DFT results

1. CuBe2BS4 (P-42m), (101) surface: r²SCAN surface formation energy 0.6 J m⁻²
2. (101)-oriented TiAl3 surface (I4/mmm, No. 139), top layer half a plane of Al, then Al, Al, Ti, Al, Al, Al and Ti: r²SCAN surface formation energy 2.0 J m⁻²
3. (102)-oriented Cr2Mn3 surface (I4/mmm, No. 139): r2SCAN+rVV10 surface formation energy 2.2 J m⁻²
4. (114)-oriented Zn2GeSiSb4 surface (I-4, No. 82): r²SCAN surface formation energy 0.6 J m⁻²
5. (10-11)-oriented Ti3Mn3GaGe2 surface (P-62m, No. 189): r²SCAN surface formation energy 2.0 J m⁻²
6. (110)-oriented YScZnIn surface (F-43m, No. 216), 5.0 Å film: MS1 (remark: doubtful: it includes the strain energy of another functional's geometry) surface formation energy 1.1 J m⁻²
7. (10-10)-oriented W2Si3O12 surface (P321, No. 150): r²SCAN surface formation energy 1.3 J m⁻²
8. Nb3Se5Cl7 (P21/m), (001) surface, ending in Se over Nb, 2 Cl, 2 Cl and Cl: r2SCAN+rVV10 surface formation energy 0.2 J m⁻²